Calculated properties

Crystal; Symmetry; Theory; Remark; Result
trigonal BaCdCu₂P₂; P-3m1; PBEsol; -; unit cell volume (6 atoms) 112.4 Å³
Pt5CuP; P4/mmm; PET-MAD-S 1.6 (machine-learned potential); -; "volume of the conventional unit cell 103.6 Å³; number of formula units Z 1"
rhombohedral AlO₆Sn₂Ta; R-3; r2SCAN; -; "unit cell volume (hexagonal axes) 361.4 Å³; number of atoms in the cell 30; volume per atom 12.05 Å³"
Co2Ga2S5; P63/mmc; rev-vdW-DF2; -; "volume of the unit cell 313.1 Å³; number of atoms in the cell 18"
tetragonal PtTi₂; I4/mmm; MACE-MPA-0 (machine-learned potential); -; cell volume (Z = 2) 95.67 Å³
A15 Mo3Pt; Pm-3n; LDA; -; cell volume (8 atoms) 119.1 Å³
tetragonal Fe₄MnV₅; P4/mmm; r2SCAN; doubtful; unit cell volume (10 atoms) 129.7 Å³
Lu2Si2O7; C2/m; WC; -; "unit-cell volume (Z = 2) 275.2 Å³; volume per atom 12.51 Å³"
trigonal CdHgSTe; P3m1; r2SCAN; -; "volume of the unit cell 121.2 Å³; number of formula units Z 1; volume per atom 30.31 Å³"
Ca2FeGaO5; Ima2; r²SCAN+U; -; "unit-cell volume 443.5 Å³; number of atoms in the cell 36"
trigonal Al₂ScSi₂; P-3m1; LDA; -; "cell volume 88.77 Å³; number of formula units Z 1; volume per atom 17.75 Å³"
Fr2HfF6; P-3m1; PBEsol; -; "volume of the unit cell 183.5 Å³; number of formula units Z 1"
trigonal CrS₆Ta₂; P-31m; rev-vdW-DF2; -; "unit-cell volume (9 atoms) 169.4 Å³; volume per atom 18.82 Å³"
Cu3In; Pm-3m; PBEsol; -; "unit cell volume 54.45 Å³; number of formula units Z 1"
Pb2HfTiO6; P4/mmm; PBEsol; -; "cell volume V 130.0 Å³; number of formula units Z 1; volume per atom 13.00 Å³"
tetragonal GeSc₂Te₄; I-4m2; PET-OMAD-S (machine-learned potential); -; unit cell volume (14 atoms) 391.8 Å³